Calculations on tetragonal HfMgN₂ (I4₁/amd) with r2SCAN+rVV10 yield a volume of the conventional unit cell of 177.3 Å³, a number of formula units Z of 4 and a volume per atom of 11.08 Å³.
Calculations on WC-type niobium nitride (P6̄m2) with DFT (r2SCAN) yield a volume of the conventional unit cell (Z = 1) of 21.72 Å³.
With DFT (PBEsol), we obtain for rhombohedral Ge₂N₈SiSn₃ (R3m) a unit cell volume (hexagonal axes) of 471.9 Å³ and a number of formula units Z of 3.
With DFT (r2SCAN), we obtain for orthorhombic AlIn₂Pt₂RhZr₃ (Amm2) a cell volume V (Z = 2) of 337.7 Å³.
With mBEEF, we obtain for cubic Cl₆LiRb₂Y (Fm3̄m) a unit cell volume of 1128 Å³, a number of formula units Z of 4 and a volume per atom of 28.20 Å³.
With PET-OMat-S (machine-learned potential), we obtain for W3Zn (Pm-3n) a cell volume V of 124.7 Å³ and a number of atoms in the cell of 8.
With BEEF-vdW, we obtain for monoclinic Cl₃Mg₃P (Pm) a unit-cell volume of 196.0 Å³ and a number of formula units Z of 1.
Calculations on Sr2Ir2Si (C2/c) with DFT (r2SCAN) yield a cell volume V (20 atoms) of 445.4 Å³.
Calculations on tetragonal AuNi₂Zr₂ (P4/mbm) with DFT (r2SCAN) yield a volume of the conventional unit cell of 162.4 Å³ and a number of formula units Z of 2.
With PET-OMat-S (machine-learned potential), we obtain for tetragonal Ba₅Si (P4/mmm) a unit cell volume (6 atoms) of 315.6 Å³.
Calculations on trigonal BaLaPd₂Sb₂ (P3̄m1) with hybrid DFT (HSE06) yield a unit cell volume (Z = 1) of 166.5 Å³.
With DFT (r2SCAN), we obtain for orthorhombic Mn₅Ni₃PdPt (Amm2) a unit cell volume of 271.1 Å³, a number of atoms in the cell of 20 and a volume per atom of 13.56 Å³.
With DFT (r2SCAN), we obtain for Na2ScInO4 (P2/m) a volume of the conventional unit cell of 96.16 Å³, a number of formula units Z of 1 and a volume per atom of 12.02 Å³.
With DFT (PBEsol), we obtain for tetragonal AlBiLa₂O₆ (P4/mmm) a volume of the conventional unit cell (10 atoms) of 139.1 Å³.
With r2SCAN+rVV10, we obtain for Ba4AgAsI2 (P2/m) a unit-cell volume of 330.6 Å³ and a number of formula units Z of 1.
With DFT (r2SCAN), we obtain for spinel Dy₂MgS₄ a volume of the conventional unit cell of 1378 Å³ and a number of formula units Z of 8.
Calculations on Ca2IrPt3Ga4 (P-4m2) with DFT (r2SCAN) yield a cell volume (10 atoms) of 185.2 Å³.
Calculations on Ti3Si (Cmcm) with mBEEF yield a conventional cell volume of 245.9 Å³ and a number of atoms in the cell of 16.
With r2SCAN+rVV10, we obtain for Sr(ClO3)2 (Fdd2) a volume of the conventional unit cell (72 atoms) of 1081 Å³.
Calculations on 413 MAX phase AlN₃Ti₄ with r2SCAN0 yield a volume of the unit cell (Z = 2) of 176.2 Å³ and a volume per atom of 11.01 Å³.
With hybrid DFT (HSE06), we obtain for hexagonal FeO₃Rh (P6₃/mmc) a unit cell volume (Z = 2) of 106.5 Å³.
Calculations on Be2Si2SbAs3 (Pmma) with DFT (r2SCAN) yield a unit cell volume of 323.8 Å³ and a number of formula units Z of 2.
With optB88-vdW, we obtain for orthorhombic C₂LuNi (Amm2) a cell volume of 92.48 Å³ and a number of atoms in the cell of 8.
With SCAN, we obtain for L10 PdPt (P4/mmm) a unit-cell volume (2 atoms) of 29.43 Å³ and a volume per atom of 14.71 Å³.
With DFT (PBE), we obtain for LaCeO2Te (I4mm) a unit cell volume of 219.5 Å³ and a number of formula units Z of 2.
With r2SCAN+U, we obtain for rhombohedral HgNiO₃ (R3̄) a volume of the unit cell (hexagonal axes) of 341.7 Å³ and a number of formula units Z of 6.
With hybrid DFT (HSE06), we obtain for cubic AlCNb₃ (Pm3̄m) a cell volume V (5 atoms) of 77.76 Å³.
Calculations on hexagonal cadmium telluride with r2SCAN+SOC yield a conventional cell volume (Z = 2) of 141.1 Å³.
With PET-OMat-S (machine-learned potential), we obtain for monoclinic Ge₂NiOsSi₂Y₂ (Pm) a unit-cell volume (Z = 1) of 145.0 Å³ and a volume per atom of 18.13 Å³.
With vdW-DF3-opt2, we obtain for hexagonal Ba₂CuLi (P6₃/mmc) a cell volume of 295.0 Å³ and a number of atoms in the cell of 8.
Calculations on orthorhombic CoFeNi₂ (Pmmm) with DFT (PBEsol) (remark: not the ground state) yield a volume of the unit cell of 41.84 Å³, a number of formula units Z of 1 and a volume per atom of 10.46 Å³.
Calculations on orthorhombic CdPb₃Sn₂Te₆ (Amm2) with MS-PBEl yield a cell volume V (24 atoms) of 783.1 Å³ and a volume per atom of 32.63 Å³.